First-principles data

r2SCAN meta-GGA run on Hf3Zr3GeSb2 (P-62m) finished: CIELAB lightness = 82, CIE 1976 a* coordinate = -7, CIE 1976 b* coordinate = 19, colour coordinate C* (CIELAB) = 20
G₀W₀@r²SCAN (with r²SCAN's spin-orbit coupling added) run on cubic perovskite barium metasilicate finished: computed smallest direct gap from G0W0 with spin-orbit coupling = 3.89 eV, computed difference between the direct and fundamental band gaps (G0W0+SOC) = 0.00 eV
r²SCAN+D3(BJ) run on SnPt4S3Se7 (P3m1) finished: lattice parameter along the a axis = 3.690 Å, c lattice constant = 26.98 Å
rVV10 run on germanium monoxide (Pmn21), sheet, 2-layer slab finished: conduction band minimum below the vacuum level = 3.16 eV
HSE06 hybrid DFT run on cadmium pyroantimonate (C2/m) finished: computed direct gap Eg^dir = 3.35 eV, calculated density = 5.57 g/cm3, energy relative to competing phases = 140 meV atom⁻¹
r²SCAN+rVV10 run on C32H32N2O2 (P-1) finished: electric field gradient (EFG) Vzz at oxygen nuclei = 16.4 ×10²¹ V/m², η of the EFG at O = 0.63, O quadrupolar coupling magnitude = 10.2 MHz, position of the highest-frequency peak in the oxygen NQR spectrum = 2.86 MHz, electric field gradient (EFG) Vzz at nitrogen nuclei = -7.69 ×10²¹ V/m², η of the EFG at N = 0.11
HSE06 hybrid DFT run on IGZO (P2/m), substitutional aluminum impurity at the gallium site complexed with the gallium vacancy, ordered alloy (remark: Al_Ga–v_Ga can rearrange into a lower defect; v_Ga can rearrange into a lower defect) finished: binding energy Eb (EF at the CBM, isolated defects minus complex) = 0.05 eV
r2SCAN meta-GGA run on MgHfTa (Cmme) finished: ⟨q_Bader⟩(Mg) = 0.79 e, ⟨q_Bader⟩(Hf) = -0.48 e, ⟨q_Bader⟩(Ta) = -0.24 e
r2SCAN meta-GGA run on EuGe39Se32S8 (P1) finished: bulk elastic modulus = 20 GPa
r2SCAN meta-GGA run on V2PdPt9 (P4/mmm) finished: volume per atom = 14.9 Å³/atom
r²SCAN's bands fitted to HSE06's (with spin-orbit coupling) run on Bi3SbTe6 (R-3m) finished: HSE06+SOC band gap of the bands used = 0.12 eV
HSE06 hybrid DFT run on Zr2N2Te (P63/mmc), 15 GPa finished: computed band gap = 0.00 eV
r2SCAN meta-GGA run on Y3Ni7Ge4 (C2/m) finished: ε2^inter(3 eV) = 11, ε2^inter(5 eV) = 8.3
DFT (PBEsol) run on silicon disulfide (Pna21) finished: computed band gap = 2.95 eV
r2SCAN meta-GGA run on LaAg2InF8 (P2/m) finished: stiffness matrix element C44 = 16.5 GPa, stiffness matrix element C55 = 11.8 GPa, stiffness matrix element C66 = 33.5 GPa, stiffness matrix element C15 = 14.7 GPa, stiffness matrix element C25 = 1.7 GPa, stiffness matrix element C35 = -4.1 GPa
r²SCAN+rVV10 run on Pd5Te(023) slab (C2/m) finished: specific surface energy = 1.42 J m⁻²